Ni2Bi3 (R-3c)
functional: r2SCAN meta-GGA
remark: with spin-orbit coupling
formation energy ΔE_cp relative to the most competing phases: 86 meV/atom

LaMgZn11 (C2/m)
functional: r2SCAN meta-GGA
abs(C_Q) for Mg: 3.13 MHz
highest zero-field quadrupole resonance frequency of the Mg nuclei: 0.930 MHz

Ge/Si0.53125Ge0.46875 heterojunction, strained to Si0.25Ge0.75 (001)
functional: HSE06 + spin-orbit coupling
CBM of Si0.53125Ge0.46875 relative to Ge: -0.327 eV
VBM of Ge relative to Si0.53125Ge0.46875: 0.430 eV
calculated band gap E_g of Ge: 0.704 eV
calculated band gap E_g of Si0.53125Ge0.46875: 0.807 eV

Mg3Rh4Si (I4/mmm)
functional: r2SCAN meta-GGA
small-sphere absorption in water over the 400–700 nm range: 20 μm²/μm³
small-sphere absorption in water over the 700–1350 nm range: 7.1 μm²/μm³

Ba3SnO4 (Pmn21), free carriers (electrons)
functional: HSE06 + spin-orbit coupling
absolute Seebeck coefficient S(T = 600 K) at doping level N = 1e+18 cm⁻³: -662 μV K⁻¹
absolute Seebeck coefficient S(T = 600 K) at doping level N = 1e+19 cm⁻³: -464 μV K⁻¹
absolute Seebeck coefficient S(T = 600 K) at doping level N = 1e+20 cm⁻³: -272 μV K⁻¹
absolute Seebeck coefficient S(T = 600 K) at doping level N = 1e+21 cm⁻³: -107 μV K⁻¹

Li2LaGdF8 (I-4)
functional: r2SCAN meta-GGA
5d orbital population per La atom (occupied states): 0.9
occupied La 5d band centre relative to the VBM: -2.10 eV
4f orbital population per La atom (occupied states): 0.2
occupied La 4f band centre relative to the VBM: -1.31 eV
5d orbital population per Gd atom (occupied states): 0.9
occupied Gd 5d band centre relative to the VBM: -2.11 eV

Y2CrO6 (C2/c)
functional: r2SCAN meta-GGA
slope of E_g versus pressure: -22.1 meV/GPa
calculated band-gap deformation potential dE_g/d ln V: 2.78 eV
calculated derivative of the smallest direct gap with respect to ln V: 2.93 eV
K: 126 GPa

Li2MgSnS4 (I-4)
functional: r2SCAN meta-GGA
VB1–VB2 splitting: 0.00 eV

YCuTe2 (Pnma)
functional: r2SCAN+rVV10 shifted to the HSE06 gap
refractive index n_a at 589 nm: 4.07
n (E ∥ b, λ = 589 nm): 4.44
c-axis refractive index at 589 nm: 4.64

Ba2Ag3BiSb4 (P-4m2)
functional: r2SCAN+rVV10
plasma frequency: 3.95 eV
√⟨v_F²⟩: 9.90 ×10⁵ m/s
ρλ: 32.3 ×10⁻¹⁶ Ω m²
smallest principal plasma frequency: 0.54 eV
max. plasma freq.: 4.82 eV
ρλ product along the best axis: 21.7 ×10⁻¹⁶ Ω m²

La2PdAg2 (Amm2)
functional: r2SCAN meta-GGA
imaginary part of the interband dielectric function at 0.5 eV: 71
imaginary part of the interband dielectric function at 0.75 eV: 45
imaginary part of the interband dielectric function at 1 eV: 35
imaginary part of the interband dielectric function at 1.25 eV: 24
imaginary part of the interband dielectric function at 1.5 eV: 16
imaginary part of the interband dielectric function at 2 eV: 10

CaB2O4(II)
functional: r2SCAN meta-GGA
vibrational Helmholtz free energy at 50 K: 112 meV/atom
vibrational Helmholtz free energy at 100 K: 112 meV/atom
vibrational Helmholtz free energy at 200 K: 107 meV/atom
vibrational Helmholtz free energy at 298 K: 97 meV/atom
vibrational Helmholtz free energy at 600 K: 38 meV/atom
vibrational Helmholtz free energy at 1000 K: -87 meV/atom